Computed values

B-type Dy2O3 was studied in DFT-r2SCAN (remark: 4f levels left out), where its constant-volume temperature coefficient of the bandgap at room temperature equals -0.72 meV/K, its fixed-lattice el-ph contribution to ΔEg(ZPR) equals -498 meV and its fixed-lattice el-ph ΔEg(300 K) including ZPR equals -611 meV.

α-CdP2 was studied in DFT-r2SCAN, where its constant-volume temperature coefficient of the bandgap at room temperature equals -0.44 meV/K, its fixed-lattice el-ph contribution to ΔEg(ZPR) equals -75 meV and its fixed-lattice el-ph ΔEg(300 K) including ZPR equals -168 meV.

stannite Cu2ZnGeS4 was studied in DFT-r2SCAN, where its constant-volume temperature coefficient of the bandgap at room temperature equals -0.17 meV/K, its fixed-lattice el-ph contribution to ΔEg(ZPR) equals -61 meV and its fixed-lattice el-ph ΔEg(300 K) including ZPR equals -87 meV.

CaZnP in C2/m, monoclinic was studied in DFT-r2SCAN, where its constant-volume temperature coefficient of the bandgap at room temperature equals -0.38 meV/K, its fixed-lattice el-ph contribution to ΔEg(ZPR) equals -86 meV and its fixed-lattice el-ph ΔEg(300 K) including ZPR equals -159 meV.

alpha-TeO2 in P41212, tetragonal was studied in DFT-r2SCAN, where its thermal expansion contribution to the band gap temperature coefficient at room temperature equals -0.03 meV/K, its thermal-expansion term of the zero-point band-gap renormalisation equals -7 meV and its band gap shift at room temperature due to zero-point and thermal lattice expansion equals -12 meV.

ordered In0.75Ga0.25P in P-43m, cubic was studied in DFT-r2SCAN, where its constant-volume temperature coefficient of the bandgap at room temperature equals -0.27 meV/K, its fixed-lattice el-ph contribution to ΔEg(ZPR) equals -49 meV and its fixed-lattice el-ph ΔEg(300 K) including ZPR equals -106 meV.

Within DFT-r2SCAN, Zn2SnSiAs4 in I-4, tetragonal is found to have a thermal expansion contribution to the band gap temperature coefficient at room temperature of -0.11 meV/K, a thermal-expansion term of the zero-point band-gap renormalisation of -25 meV and a band gap shift at room temperature due to zero-point and thermal lattice expansion of -42 meV.

Within DFT-r2SCAN, ZnAs2 in P21/c, monoclinic is found to have a bandgap temperature coefficient dE_g/dT at room temperature of -0.27 meV/K, a zero-point renormalisation (ZPR) of Eg of -41 meV, a band-gap renormalisation ΔEg at room temperature of -97 meV, an Eg(300 K) − Eg(0 K) of -56 meV and an average electronic contribution to the dielectric constant of 11.40.